compound & space group & case & method & remark & result \\
\hline
AcURu$_{2}$ & R-3m & - & r²SCAN & - & formation energy from the elements -0.37 eV atom⁻¹ \\
Nb$_{14}$VMo & P4/mmm & - & r²SCAN & - & Nb 4d electron count per atom (filled states) 4.2; DOS-weighted average of E − E$_{F}$ over occupied Nb 4d states -1.72 eV; V 3d electron count per atom (filled states) 3.7; DOS-weighted average of E − E$_{F}$ over occupied V 3d states -1.40 eV; Mo 4d electron count per atom (filled states) 5.2; DOS-weighted average of E − E$_{F}$ over occupied Mo 4d states -1.91 eV \\
K$_{2}$PbO$_{3}$ & Cmc2$_{1}$ & - & r²SCAN & - & r2SCAN gap without SOC 1.83 eV \\
ordered AuIn$_{1.5}$Ga$_{0.5}$ & P-4m2 & - & r²SCAN & - & wavelength of the dip in reflectivity 720 nm; reflectance R(λ$_{dip}$) 60 % \\
I4/mcm CoSn2(110) on P63mc CdBr2(0001) [4H polytype] & - & - & r2SCAN+rVV10 & - & shortest film–substrate distance 3.58 angstrom; interface dipole 0.13 eV \\
barbosalite (Fe$_{3}$(PO$_{4}$)$_{2}$(OH)$_{2}$) & - & - & r2SCAN+U & - & constant-volume specific heat capacity at 298 K 0.680 J/(g K) \\
Na$_{2}$SbAsTe$_{4}$ & P2/m & - & r2SCAN+rVV10 & - & E_above_hull 30 meV atom⁻¹; cohesion energy 2.73 eV atom⁻¹; volumetric mass density 5.26 g/cm3; spin-orbit-corrected formation energy per atom -0.453 eV atom⁻¹ \\
amorphous Si62N38 at 2.332 g/cm³ & - & - & r2SCAN+rVV10 & a learned potential made the glass; this method failed its lab check; its conductivities tend to be low & κ$_{AF}$ at 600 K 0.997 W m-1 K-1 \\
Pb$_{3}$S$_{2}$Cl$_{2}$ & C2/m & - & r2SCAN+rVV10 shifted to the HSE06 gap & - & theoretical absorption onset relative to the band gap 0.46 eV; absorption threshold for vertical transitions at α = 10 μm⁻¹ 3.33 eV; linear absorption coefficient (direct transitions, 589 nm) 0.00 per μm; ideal solar cell efficiency for a 0.5 μm thick absorber with direct absorption only 7.9 % \\
hexagonal Pt$_{2}$Si & - & (11-21)-oriented surface & the study of adsorption in HSE06+D4 (starting from r2SCAN's structures) & - & HSE06-D4 E$_{ad}$ of H -0.78 eV \\
Sr$_{4}$Ta$_{3}$VO$_{12}$ & Im-3m & (210)-oriented surface & r²SCAN & - & work function φ 2.21 eV \\
Y$_{3}$Rh$_{2}$PtSn$_{3}$ & P-62m & - & r²SCAN & - & theoretical band-gap energy (incl. SOC) 0.00 eV \\
NbVO4 & I41/a & - & r2SCAN+U & - & m$_{e}$* in the ab plane 1.3 mₑ; electron effective mass along c 45 mₑ \\
Ca$_{2}$Ge$_{3}$O$_{8}$ & C2/m & - & r²SCAN & - & volumetric mass density 4.68 g/cm3; energy above the convex hull of competing phases 18 meV atom⁻¹; cohesion energy 5.33 eV atom⁻¹ \\
Pd$_{3}$Bi$_{2}$S$_{2}$ & C2/m & - & HSE06 + spin-orbit coupling & - & S (undoped, 300 K) -5 μV/K; S (undoped, 600 K) -9 μV/K; S (undoped, 900 K) -12 μV/K \\
Rb$_{2}$CuTaSe$_{4}$ & Fddd & - & r2SCAN+rVV10 & - & E_above_hull 0.0 meV atom⁻¹; cohesion energy 4.23 eV atom⁻¹; volumetric mass density 5.02 g/cm3; spin-orbit-corrected formation energy per atom -1.115 eV atom⁻¹ \\
PbHfSi2O7 & C2 & - & r2SCAN shifted to the HSE06 gap + spin-orbit coupling & - & absorption threshold for vertical transitions at α = 1 μm⁻¹ 4.62 eV; theoretical absorption onset relative to the band gap 0.03 eV; absorption threshold for vertical transitions at α = 10 μm⁻¹ 5.14 eV; linear absorption coefficient (direct transitions, 589 nm) 0.00 per μm; ideal solar cell efficiency for a 0.5 μm thick absorber with direct absorption only 0.0 % \\
Co2Pd & I4/mmm & - & r²SCAN & - & g(E$_{F}$) 0.67 per eV per atom \\
AgPtAu$_{6}$ & I4/mmm & biaxial ε$_{∥}$ = +2.25%, (110) plane & PET-OMat-S (machine-learned potential) & - & volume per atom 17.7 Å3/atom \\
Cu$_{2}$ZnSnSe$_{2}$S$_{2}$ & Fmm2 & - & r²SCAN & - & volume per atom 21.4 Å3/atom \\
rutile SnO$_{2}$ & P4$_{2}$/mnm & O-site N complexed with Sn-site Zn & r²SCAN & - & E$_{b}$ (positive means attraction) for (N$_{\mathrm{O}}$–Zn$_{\mathrm{Sn}}$)$^{2+}$ from N$_{\mathrm{O}}^{2+}$ + Zn$_{\mathrm{Sn}}^{0}$ 4.79 eV; E$_{b}$ (positive means attraction) for (N$_{\mathrm{O}}$–Zn$_{\mathrm{Sn}}$)$^{0}$ from N$_{\mathrm{O}}^{0}$ + Zn$_{\mathrm{Sn}}^{0}$ 1.66 eV; E$_{b}$ (positive means attraction) for (N$_{\mathrm{O}}$–Zn$_{\mathrm{Sn}}$)$^{2-}$ from N$_{\mathrm{O}}^{0}$ + Zn$_{\mathrm{Sn}}^{2-}$ 0.02 eV \\
I-42d ZnSnP2(101) on I-42d CdSiAs2(101), fit 2 & - & - & r2SCAN+rVV10 with HSE06 band edges & not checked against measurements & barrier height for holes going from ZnSnP$_{2}$ to CdSiAs$_{2}$ -0.19 eV; barrier height for electrons going from CdSiAs$_{2}$ to ZnSnP$_{2}$ 0.07 eV \\
Mg$_{5}$Pt$_{6}$Ga & Immm & - & r²SCAN & - & 5d-projected local density of states at the Fermi level per eV per platinum atom 0.11; 4s-projected local density of states at the Fermi level per eV per gallium atom 0.083; 4p-projected local density of states at the Fermi level per eV per gallium atom 0.30 \\
NbRe$_{2}$S$_{4}$Se$_{2}$ & P3m1 & - & RPA@r2SCAN & - & formation energy from the elements -0.54 eV atom⁻¹ \\